First-principles data

Cr₆C in Pmmm, #47 by DFT (r2SCAN) => total spin moment per formula unit 0.00 μB
Co₂BaAs₂ in I4/mmm, #139 by DFT (r2SCAN) (remark: other calculations of this phase find no net moment) => total magnetic moment per formula unit 0.89 μB
IrPt₃₁S₃₂ in Immm, #71 by DFT (r2SCAN) => net moment per formula unit 0.00 μB
Mg₃Cs₂Te₄ in Ibam, #72 by DFT (r2SCAN) => total magnetic moment 0.00 μB per formula unit
Cu₄NiCo in P4/mmm, #123 by DFT (PBEsol) (remark: another spin order may be lower) => total magnetic moment 1.61 μB per formula unit
Ga₅ZnHf in P4/mmm, #123 by DFT (r2SCAN) => net magnetic moment 0.00 μB/formula unit
CrI3 in R-3 by r2SCAN+rVV10 => net moment 3.0 μB/formula unit
BiRhCo in P4/nmm, #129 by r2SCAN+rVV10 => magnetic moment 2.30 μB per formula unit
Be₂VP₂O₈ in P2₁/c, #14 by r2SCAN+U => magnetic moment per formula unit 0.00 μB
IrYNa₂O₆ in P2₁/c, #14 by DFT (r2SCAN) => total spin moment 0.00 μB per formula unit
LaNiBi in F-43m by DFT (r2SCAN) => magnetic moment per formula unit 0.00 μB
NaNH₇B in Cc, #9 by DFT (r2SCAN) => magnetic moment 0.00 μB per formula unit
TmP in Fm-3m by DFT (PBEsol) (remark: doubtful: the cells may be in different spin or electronic states, so their differences needn't come from the stated change; other calculations of this phase find no net moment) => total magnetic moment 1.61 μB per formula unit
Co₃NiCa₄ in Pmm2, #25 by DFT (r2SCAN) (remark: another spin order may be lower) => magnetic moment 3.93 μB/formula unit
CoAg₂SiO₄ in Pc, #7 by PBE+U (remark: another spin order may be lower) => magnetic moment 3.00 μB/formula unit
LuSeO₃F in P1̄, #2 by r2SCAN+rVV10 => magnetic moment 0.00 μB per formula unit